Formula; Symmetry; Method; Remark; Result
ScOsGe; P6̄2m; r²SCAN; -; net magnetic moment 0.00 μB per formula unit
FePt₂In; P4/mmm; PBE; -; magnetic moment per formula unit 0.00 μB
ZnInTe; P3m1; r²SCAN+rVV10; -; net magnetic moment 0.00 μB per formula unit
AcI; P63/mmc; r²SCAN+rVV10; -; net moment per formula unit 0.00 μB
Ag2S; Cmcm; r²SCAN+rVV10; -; magnetic moment 0.00 μB per formula unit
sodium metagallate; Pna2₁; HSE06; -; total magnetic moment 0.00 μB per formula unit
Sr2CuFeO6; Fm-3m; r²SCAN+U; -; total spin moment per formula unit 0.00 μB
iron(III) titanate; C2/m; r²SCAN+U; -; net moment 0.00 μB/formula unit
Cs₄PtSn₄; P4₂/n; r²SCAN+rVV10; -; magnetic moment 0.00 μB per formula unit
VNi; Pm-3m; rev-vdW-DF2+SOC; another spin order may be lower; total spin moment 1.22 μB/formula unit
strontium diazide; Fddd; r²SCAN; -; net moment 0.00 μB/formula unit
LaRh₂Si₂; I4/mmm; PBEsol; -; magnetic moment 0.00 μB per formula unit
antiperovskite Co₃SnC; -; PBEsol; -; magnetic moment 1.40 μB per formula unit
NdAlH₆; R3̄m; PBEsol; not the ground state; net moment per formula unit 3.00 μB
GeMo2Si3N8; P3m1; r²SCAN; -; magnetic moment 0.00 μB/formula unit
CsLa3SnTe3; P2/m; r²SCAN+rVV10; -; total magnetic moment 0.00 μB/formula unit